Fe3NiSb12 (space group R-3) by r2SCAN => Fe 3d orbital occupancy per atom 7.0, DOS-weighted average of E − E_F over occupied Fe 3d states -1.58 eV, Ni 3d orbital occupancy per atom 8.9, DOS-weighted average of E − E_F over occupied Ni 3d states -2.33 eV, Sb 5s orbital occupancy per atom 1.7, DOS-weighted average of E − E_F over occupied Sb 5s states -9.15 eV
Ni4PdAlP (space group P4/mmm) by r2SCAN => P 3p orbital occupancy per atom 3.8, DOS-weighted average of E − E_F over occupied P 3p states -5.80 eV
orthorhombic Ag4(SeO4)I2 (space group Pna2_1) by r2SCAN => O 2p orbital occupancy per atom 4.9, occupied O 2p band center relative to the valence band maximum -3.86 eV
Ni2BiTe (space group Pbcm) by r2SCAN => Ni 3d orbital occupancy per atom 8.9, DOS-weighted average of E − E_F over occupied Ni 3d states -1.87 eV, Bi 6s orbital occupancy per atom 1.9, DOS-weighted average of E − E_F over occupied Bi 6s states -11.25 eV, Bi 6p orbital occupancy per atom 3.3, DOS-weighted average of E − E_F over occupied Bi 6p states -3.60 eV
triclinic C12H15CuN3O5 (space group P-1) by r2SCAN+rVV10 => C 2p orbital occupancy per atom 2.5, occupied C 2p band center relative to the valence band maximum -5.81 eV, O 2p orbital occupancy per atom 4.7, occupied O 2p band center relative to the valence band maximum -4.23 eV
Ca3Mn2Cu2As4 (space group P-3m1) by r2SCAN => As 4p orbital occupancy per atom 4.7, occupied As 4p band center relative to the valence band maximum -3.47 eV
rhombohedral PbMgFe2O6 (space group R3) by r2SCAN+U => O 2p orbital occupancy per atom 5.1, occupied O 2p band center relative to the valence band maximum -2.45 eV
orthorhombic GdCuAl2 (space group Cmmm) by r2SCAN => Al 3p orbital occupancy per atom 2.4, DOS-weighted average of E − E_F over occupied Al 3p states -2.64 eV